Compound, Space group, Functional, Result
AlTe3Y4, Cmmm, r2SCAN+rVV10, Re εr at 633 nm wavelength 1.7; imaginary part of the dielectric function at 633 nm 7.8
Co2LaPSi, I4mm, PBEsol, lowest zone-centre optic mode frequency (negative when imaginary) 151.3 1/cm
Ca2Ga6Ir, C2/m, r²SCAN, average Bader volume of Ca 13.5 Å3; average Bader volume of Ir 25.9 Å3; average Bader volume of Ga 19.1 Å3
half-Heusler GeNiTi, F-43m, r²SCAN, formation energy per atom -0.74 eV/atom